Sn4BiSb3 [Pm-3m, no. 221] was studied in r2SCAN+rVV10, where its C11 equals 137 GPa, its C12 equals 20.0 GPa and its C44 equals 17.7 GPa.

Co2RhS4 [Imma, no. 74] was studied in r2SCAN, where its C44 equals 59.9 GPa, its C55 equals 61.3 GPa and its C66 equals 53.2 GPa.

Within r2SCAN, Ca3Pd4In4 [Immm, no. 71] is found to have a C44 of 12.9 GPa, a C55 of 16.4 GPa and a C66 of 48.5 GPa.

SrPd4Au8 [I4/mmm, no. 139] was studied in r2SCAN, where its C11 equals 214 GPa, its C12 equals 80.7 GPa, its C13 equals 105 GPa, its C33 equals 149 GPa, its C44 equals 34.4 GPa and its C66 equals 15.1 GPa.

HoCuGe [P63/mmc, no. 194] was studied in r2SCAN, where its C11 equals 218 GPa, its C12 equals 66.6 GPa, its C13 equals 62.9 GPa, its C33 equals 118 GPa and its C44 equals 62.4 GPa.

selenium monosulfide (SeS) [C2, no. 5] was studied in r2SCAN+rVV10, where its C11 equals 35.6 GPa, its C12 equals 2.5 GPa, its C13 equals -1.2 GPa, its C22 equals 18.6 GPa, its C23 equals 16.3 GPa and its C33 equals 26.9 GPa.

Within r2SCAN+U, CaCrF5 [C2/c, no. 15] is found to have a C46 of -12.1 GPa.

Sc5CSe4 [I4/m, no. 87] was studied in r2SCAN, where its C11 equals 148 GPa, its C12 equals 41.2 GPa, its C13 equals 32.7 GPa, its C33 equals 205 GPa, its C44 equals 50.0 GPa and its C66 equals 44.7 GPa.

Within r2SCAN, chromium heminitride (Cr2N) [P-31m, no. 162] is found to have a C11 of 341 GPa, a C12 of 64.0 GPa, a C13 of 115 GPa, a C33 of 337 GPa, a C44 of 147 GPa and a C15 of -13.7 GPa.

Within r2SCAN, W3TeO12 [P1] is found to have a C11 of 142 GPa, a C12 of 39.4 GPa, a C13 of -25.6 GPa, a C22 of 201 GPa, a C23 of 37.8 GPa and a C33 of 211 GPa.

lithium rhenate(VII) (LiReO4) [P-1, no. 2] was studied in r2SCAN, where its C45 equals 0.2 GPa, its C46 equals -1.1 GPa and its C56 equals -1.0 GPa.

tellurium(VI) oxide (TeO3) [C2/m, no. 12] was studied in r2SCAN+rVV10, where its C11 equals 231 GPa, its C12 equals 123 GPa, its C13 equals 9.4 GPa, its C22 equals 234 GPa, its C23 equals 7.6 GPa and its C33 equals 39.2 GPa.

Within r2SCAN, Sc3Fe7Al2 [R-3m, no. 166] is found to have a C11 of 220 GPa, a C12 of 72.3 GPa, a C13 of 50.1 GPa, a C33 of 227 GPa, a C44 of 64.7 GPa and a C14 of 6.3 GPa.

B-type thulium pyrosilicate was studied in r2SCAN, where its C44 equals 36.4 GPa, its C55 equals 62.1 GPa, its C66 equals 61.6 GPa, its C14 equals -1.3 GPa, its C15 equals 21.0 GPa and its C16 equals 11.6 GPa.

C9H9Br2CuN2 [C2/m, no. 12] was studied in r2SCAN+rVV10, where its C46 equals -0.2 GPa.

C9H11NOS [P-1, no. 2] was studied in r2SCAN+rVV10, where its C44 equals 6.6 GPa, its C55 equals 9.5 GPa, its C66 equals 5.4 GPa, its C14 equals -0.1 GPa, its C15 equals -0.7 GPa and its C16 equals 2.6 GPa.